1. Mo1 Na1 O5 P1 (C2/c): r2SCAN+U cell volume (32 atoms) 381.4 Å³
2. ordered Mo0.5W0.5B2 (Cm): DFT (PBEsol) volume of the unit cell 108.4 Å³, number of atoms in the cell 12, volume per atom 9.031 Å³
3. Co4 I1 Pr2 Th1 (P-6m2): DFT (r2SCAN) unit cell volume (Z = 1) 183.0 Å³
4. Ge4 Pb3 Si1 (Pmm2): PET-MAD-S 1.6 (machine-learned potential) unit-cell volume (Z = 1) 232.5 Å³, volume per atom 29.06 Å³
5. C2 Cs2 Mg1 O6 (R-3m): MACE-MPA-0 (machine-learned potential) conventional cell volume (hexagonal axes) 549.1 Å³, number of formula units Z 3, volume per atom 16.64 Å³
6. Cs1 Li1 Na1 Sb1 (P21/m): PET-MAD-S 1.6+D3(BJ) (machine-learned potential) cell volume (8 atoms) 291.0 Å³
7. zinc-blende Sn0.5Ge0.5: SevenNet-0 (machine-learned potential) unit cell volume 240.0 Å³, number of atoms in the cell 8
8. Cu3 Ge1 (Pm-3m): DFT (PBEsol) volume of the conventional unit cell 49.34 Å³, number of formula units Z 1
9. NbOI3 (C2/m): rVV10 conventional cell volume (Z = 4) 625.4 Å³
10. Ta (Im-3m): RPBE unit cell volume (2 atoms) 37.30 Å³
11. N1 W1 (I41md): DFT (PBEsol) unit cell volume 80.48 Å³, number of atoms in the cell 8
12. monoclinic perovskite LaVO3: r2SCAN+U cell volume V (20 atoms) 242.8 Å³